r2SCAN+U run on CrO (Pm-3m) (remark: the magnetic order is undecided) finished: maximum local magnetic moment = 2.60 μB, magnetization = 0.00 T, unsigned degree of spin polarisation at EF = 0.0 %
r2SCAN+rVV10 run on CsMn4As3 (P-3m1) finished: maximum local magnetic moment = 4.08 μB, magnetization = 0.00 T, min(E_non-FM) − EFM = -311 meV per magnetic atom